We ran r2SCAN on Ga2 Mg3 Ni3 Rh8 in Pm3̄m and found that its theoretical density is 9.33 g cm⁻³, its decomposition energy ΔEd (compound minus competing phases) is 62 meV per atom, its cohesion energy is 4.64 eV per atom and its N(EF) is 0.37 per eV per atom.
When Ge2 Mo3 in C2/m is calculated with r2SCAN, the theoretical density is 9.42 g cm⁻³, the decomposition energy ΔEd (compound minus competing phases) is 196 meV per atom, the cohesion energy is 4.89 eV per atom and the N(EF) is 0.80 per eV per atom.